DFT results

When AlYLa$_2$ (P4/mmm) is calculated with DFT-r2SCAN, the 11 component of the elastic stiffness tensor in Voigt notation is 76.5 GPa, the 12 component of the elastic stiffness tensor in Voigt notation is 14.6 GPa, the 13 component of the elastic stiffness tensor in Voigt notation is 29.6 GPa, the 33 component of the elastic stiffness tensor in Voigt notation is 77.9 GPa, the 44 component of the elastic stiffness tensor in Voigt notation is 38.0 GPa and the 66 component of the elastic stiffness tensor in Voigt notation is 29.6 GPa.
When Ag3IrF7 (Cm) is calculated with PBEsol+U, the 11 component of the elastic stiffness tensor in Voigt notation is 42.1 GPa, the 12 component of the elastic stiffness tensor in Voigt notation is 31.2 GPa, the 13 component of the elastic stiffness tensor in Voigt notation is 31.7 GPa, the 22 component of the elastic stiffness tensor in Voigt notation is 58.7 GPa, the 23 component of the elastic stiffness tensor in Voigt notation is 33.7 GPa and the 33 component of the elastic stiffness tensor in Voigt notation is 64.7 GPa.
When GaIn$_2$Sr$_2$ (C2/m) is calculated with DFT-r2SCAN, the 46 component of the elastic stiffness tensor in Voigt notation is 1.8 GPa.
We ran DFT-r2SCAN on AlCuPd$_4$ (C2/m) and found that its 11 component of the elastic stiffness tensor in Voigt notation is 228 GPa, its 12 component of the elastic stiffness tensor in Voigt notation is 155 GPa, its 13 component of the elastic stiffness tensor in Voigt notation is 143 GPa, its 22 component of the elastic stiffness tensor in Voigt notation is 243 GPa, its 23 component of the elastic stiffness tensor in Voigt notation is 122 GPa and its 33 component of the elastic stiffness tensor in Voigt notation is 255 GPa.
When Cu$_3$Sc$_3$GeSi$_2$ (P$\bar{6}$2m) is calculated with DFT-r2SCAN, the 11 component of the elastic stiffness tensor in Voigt notation is 203 GPa, the 12 component of the elastic stiffness tensor in Voigt notation is 56.6 GPa, the 13 component of the elastic stiffness tensor in Voigt notation is 80.1 GPa, the 33 component of the elastic stiffness tensor in Voigt notation is 215 GPa and the 44 component of the elastic stiffness tensor in Voigt notation is 97.0 GPa.
We ran DFT-r2SCAN on Zn2VO3(PO4) (Cm) and found that its 44 component of the elastic stiffness tensor in Voigt notation is 59.6 GPa, its 55 component of the elastic stiffness tensor in Voigt notation is 44.7 GPa, its 66 component of the elastic stiffness tensor in Voigt notation is 20.3 GPa, its 15 component of the elastic stiffness tensor in Voigt notation is 34.1 GPa, its 25 component of the elastic stiffness tensor in Voigt notation is 13.6 GPa and its 35 component of the elastic stiffness tensor in Voigt notation is 11.5 GPa.
When BeCdTe$_2$ (Pna2$_1$) is calculated with r2SCAN+rVV10 and r2SCAN, the 11 component of the elastic stiffness tensor in Voigt notation is 81.4 GPa, the 12 component of the elastic stiffness tensor in Voigt notation is 37.9 GPa, the 13 component of the elastic stiffness tensor in Voigt notation is 27.0 GPa, the 22 component of the elastic stiffness tensor in Voigt notation is 86.3 GPa, the 23 component of the elastic stiffness tensor in Voigt notation is 30.1 GPa and the 33 component of the elastic stiffness tensor in Voigt notation is 101 GPa.
When Zn$_2$Cu$_4$Y$_3$ (Amm2) is calculated with DFT-r2SCAN, the 44 component of the elastic stiffness tensor in Voigt notation is 32.3 GPa, the 55 component of the elastic stiffness tensor in Voigt notation is 42.1 GPa and the 66 component of the elastic stiffness tensor in Voigt notation is 40.2 GPa.
When ordered Y$_3$AsTe$_{0.5}$S$_{1.5}$ (C2/m) is calculated with DFT-r2SCAN, the 44 component of the elastic stiffness tensor in Voigt notation is 84.3 GPa, the 55 component of the elastic stiffness tensor in Voigt notation is 44.3 GPa, the 66 component of the elastic stiffness tensor in Voigt notation is 39.9 GPa, the 15 component of the elastic stiffness tensor in Voigt notation is 19.6 GPa, the 25 component of the elastic stiffness tensor in Voigt notation is -11.9 GPa and the 35 component of the elastic stiffness tensor in Voigt notation is -10.4 GPa.
When ZnCu$_2$GeSe$_2$S$_2$ (Pmn2$_1$) is calculated with DFT-r2SCAN, the 11 component of the elastic stiffness tensor in Voigt notation is 125 GPa, the 12 component of the elastic stiffness tensor in Voigt notation is 53.7 GPa, the 13 component of the elastic stiffness tensor in Voigt notation is 40.2 GPa, the 22 component of the elastic stiffness tensor in Voigt notation is 117 GPa, the 23 component of the elastic stiffness tensor in Voigt notation is 41.5 GPa and the 33 component of the elastic stiffness tensor in Voigt notation is 151 GPa.
We ran DFT-r2SCAN on InIr$_4$La$_2$As$_3$ (P$\bar{4}$m2) and found that its 11 component of the elastic stiffness tensor in Voigt notation is 207 GPa, its 12 component of the elastic stiffness tensor in Voigt notation is 120 GPa, its 13 component of the elastic stiffness tensor in Voigt notation is 134 GPa, its 33 component of the elastic stiffness tensor in Voigt notation is 191 GPa, its 44 component of the elastic stiffness tensor in Voigt notation is 57.2 GPa and its 66 component of the elastic stiffness tensor in Voigt notation is 82.5 GPa.
We ran DFT-r2SCAN on BiInPt$_2$Ti$_2$ (I$\bar{4}$2d) and found that its 11 component of the elastic stiffness tensor in Voigt notation is 193 GPa, its 12 component of the elastic stiffness tensor in Voigt notation is 108 GPa, its 13 component of the elastic stiffness tensor in Voigt notation is 106 GPa, its 33 component of the elastic stiffness tensor in Voigt notation is 189 GPa, its 44 component of the elastic stiffness tensor in Voigt notation is 54.9 GPa and its 66 component of the elastic stiffness tensor in Voigt notation is 54.8 GPa.
We ran DFT-r2SCAN on Pb$_2$OClF (Cmme) and found that its 44 component of the elastic stiffness tensor in Voigt notation is 11.1 GPa, its 55 component of the elastic stiffness tensor in Voigt notation is 10.1 GPa and its 66 component of the elastic stiffness tensor in Voigt notation is 11.1 GPa.
We ran r2SCAN+U on Mn$_3$Fe$_2$SnP$_6$O$_{24}$ (P1) and found that its 44 component of the elastic stiffness tensor in Voigt notation is 57.6 GPa, its 55 component of the elastic stiffness tensor in Voigt notation is 51.0 GPa, its 66 component of the elastic stiffness tensor in Voigt notation is 58.2 GPa, its 14 component of the elastic stiffness tensor in Voigt notation is -6.4 GPa, its 15 component of the elastic stiffness tensor in Voigt notation is 7.1 GPa and its 16 component of the elastic stiffness tensor in Voigt notation is 2.6 GPa.
We ran DFT-r2SCAN on Mo$_4$W$_2$VNb$_2$ (C2/m) and found that its 11 component of the elastic stiffness tensor in Voigt notation is 374 GPa, its 12 component of the elastic stiffness tensor in Voigt notation is 158 GPa, its 13 component of the elastic stiffness tensor in Voigt notation is 215 GPa, its 22 component of the elastic stiffness tensor in Voigt notation is 437 GPa, its 23 component of the elastic stiffness tensor in Voigt notation is 158 GPa and its 33 component of the elastic stiffness tensor in Voigt notation is 381 GPa.
When ULi$_2$O$_4$ (Pnma) is calculated with DFT-r2SCAN, the 44 component of the elastic stiffness tensor in Voigt notation is 61.4 GPa, the 55 component of the elastic stiffness tensor in Voigt notation is 25.6 GPa and the 66 component of the elastic stiffness tensor in Voigt notation is 34.7 GPa.
We ran DFT-r2SCAN on Pt$_2$Pd$_6$Cr (P$\bar{1}$) and found that its 24 component of the elastic stiffness tensor in Voigt notation is 8.9 GPa, its 25 component of the elastic stiffness tensor in Voigt notation is -3.8 GPa, its 26 component of the elastic stiffness tensor in Voigt notation is 18.8 GPa, its 34 component of the elastic stiffness tensor in Voigt notation is -16.7 GPa, its 35 component of the elastic stiffness tensor in Voigt notation is -6.6 GPa and its 36 component of the elastic stiffness tensor in Voigt notation is -14.4 GPa.
When Ni$_{20}$Ta$_3$B$_6$ (Fm$\bar{3}$m) is calculated with DFT-r2SCAN, the 11 component of the elastic stiffness tensor in Voigt notation is 406 GPa, the 12 component of the elastic stiffness tensor in Voigt notation is 194 GPa and the 44 component of the elastic stiffness tensor in Voigt notation is 106 GPa.
We ran r2SCAN+U on V$_{12}$Sr$_{16}$O$_{39}$ (P1) and found that its 11 component of the elastic stiffness tensor in Voigt notation is 283 GPa, its 12 component of the elastic stiffness tensor in Voigt notation is 88.5 GPa, its 13 component of the elastic stiffness tensor in Voigt notation is 84.8 GPa, its 22 component of the elastic stiffness tensor in Voigt notation is 273 GPa, its 23 component of the elastic stiffness tensor in Voigt notation is 85.6 GPa and its 33 component of the elastic stiffness tensor in Voigt notation is 255 GPa.
We ran DFT-r2SCAN on In$_5$AgTi$_6$ (Cmmm) and found that its 11 component of the elastic stiffness tensor in Voigt notation is 158 GPa, its 12 component of the elastic stiffness tensor in Voigt notation is 87.4 GPa, its 13 component of the elastic stiffness tensor in Voigt notation is 62.3 GPa, its 22 component of the elastic stiffness tensor in Voigt notation is 158 GPa, its 23 component of the elastic stiffness tensor in Voigt notation is 62.2 GPa and its 33 component of the elastic stiffness tensor in Voigt notation is 168 GPa.
We ran DFT-r2SCAN on Mo$_6$W$_5$Ta (Immm) and found that its 44 component of the elastic stiffness tensor in Voigt notation is 122 GPa, its 55 component of the elastic stiffness tensor in Voigt notation is 170 GPa and its 66 component of the elastic stiffness tensor in Voigt notation is 122 GPa.
When YAsSe$_4$ (P$\bar{1}$) is calculated with r2SCAN+rVV10, the 11 component of the elastic stiffness tensor in Voigt notation is 67.9 GPa, the 12 component of the elastic stiffness tensor in Voigt notation is 9.5 GPa, the 13 component of the elastic stiffness tensor in Voigt notation is 14.4 GPa, the 22 component of the elastic stiffness tensor in Voigt notation is 56.6 GPa, the 23 component of the elastic stiffness tensor in Voigt notation is 7.9 GPa and the 33 component of the elastic stiffness tensor in Voigt notation is 24.9 GPa.
When Ni$_2$La$_8$C (C2/m) is calculated with DFT-r2SCAN, the 46 component of the elastic stiffness tensor in Voigt notation is 0.0 GPa.
We ran DFT-r2SCAN on Au$_6$Pd$_2$V (C2/m) and found that its 11 component of the elastic stiffness tensor in Voigt notation is 184 GPa, its 12 component of the elastic stiffness tensor in Voigt notation is 142 GPa, its 13 component of the elastic stiffness tensor in Voigt notation is 133 GPa, its 22 component of the elastic stiffness tensor in Voigt notation is 192 GPa, its 23 component of the elastic stiffness tensor in Voigt notation is 139 GPa and its 33 component of the elastic stiffness tensor in Voigt notation is 192 GPa.
We ran r2SCAN+rVV10 on C12H19BiN2O4S (Pc) and found that its 11 component of the elastic stiffness tensor in Voigt notation is 18.1 GPa, its 12 component of the elastic stiffness tensor in Voigt notation is 3.5 GPa, its 13 component of the elastic stiffness tensor in Voigt notation is 4.1 GPa, its 22 component of the elastic stiffness tensor in Voigt notation is 21.3 GPa, its 23 component of the elastic stiffness tensor in Voigt notation is 5.2 GPa and its 33 component of the elastic stiffness tensor in Voigt notation is 16.3 GPa.
When CH$_5$NaO$_6$P$_2$ (P2$_1$/c) is calculated with r2SCAN+rVV10, the 11 component of the elastic stiffness tensor in Voigt notation is 54.9 GPa, the 12 component of the elastic stiffness tensor in Voigt notation is 12.9 GPa, the 13 component of the elastic stiffness tensor in Voigt notation is 26.8 GPa, the 22 component of the elastic stiffness tensor in Voigt notation is 59.8 GPa, the 23 component of the elastic stiffness tensor in Voigt notation is 13.4 GPa and the 33 component of the elastic stiffness tensor in Voigt notation is 47.5 GPa.
When Zn$_2$Ag$_6$Sr (P4/mmm) is calculated with DFT-r2SCAN, the 11 component of the elastic stiffness tensor in Voigt notation is 94.3 GPa, the 12 component of the elastic stiffness tensor in Voigt notation is 48.5 GPa, the 13 component of the elastic stiffness tensor in Voigt notation is 69.6 GPa, the 33 component of the elastic stiffness tensor in Voigt notation is 101 GPa, the 44 component of the elastic stiffness tensor in Voigt notation is 41.3 GPa and the 66 component of the elastic stiffness tensor in Voigt notation is 23.3 GPa.
When Nb$_5$Ta$_4$ (P$\bar{3}$m1) is calculated with DFT-r2SCAN, the 11 component of the elastic stiffness tensor in Voigt notation is 254 GPa, the 12 component of the elastic stiffness tensor in Voigt notation is 153 GPa, the 13 component of the elastic stiffness tensor in Voigt notation is 162 GPa, the 33 component of the elastic stiffness tensor in Voigt notation is 238 GPa, the 44 component of the elastic stiffness tensor in Voigt notation is 53.0 GPa and the 14 component of the elastic stiffness tensor in Voigt notation is 7.8 GPa.
We ran DFT-r2SCAN on TaLa$_3$O$_7$ (Cmmm) and found that its 11 component of the elastic stiffness tensor in Voigt notation is 196 GPa, its 12 component of the elastic stiffness tensor in Voigt notation is 83.1 GPa, its 13 component of the elastic stiffness tensor in Voigt notation is 95.3 GPa, its 22 component of the elastic stiffness tensor in Voigt notation is 226 GPa, its 23 component of the elastic stiffness tensor in Voigt notation is 129 GPa and its 33 component of the elastic stiffness tensor in Voigt notation is 362 GPa.
When MnF5 (P21) is calculated with r2SCAN+U+rVV10, the 44 component of the elastic stiffness tensor in Voigt notation is 13.9 GPa, the 55 component of the elastic stiffness tensor in Voigt notation is 8.8 GPa, the 66 component of the elastic stiffness tensor in Voigt notation is 8.8 GPa, the 15 component of the elastic stiffness tensor in Voigt notation is -3.0 GPa, the 25 component of the elastic stiffness tensor in Voigt notation is 1.2 GPa and the 35 component of the elastic stiffness tensor in Voigt notation is -1.1 GPa.
We ran r2SCAN+rVV10 on Rb2AgAsS4 (P-1) and found that its 11 component of the elastic stiffness tensor in Voigt notation is 42.2 GPa, its 12 component of the elastic stiffness tensor in Voigt notation is 15.8 GPa, its 13 component of the elastic stiffness tensor in Voigt notation is 12.5 GPa, its 22 component of the elastic stiffness tensor in Voigt notation is 40.0 GPa, its 23 component of the elastic stiffness tensor in Voigt notation is 12.3 GPa and its 33 component of the elastic stiffness tensor in Voigt notation is 35.2 GPa.
We ran DFT-r2SCAN on Ga$_3$CaGe (Cm) and found that its 46 component of the elastic stiffness tensor in Voigt notation is -11.0 GPa.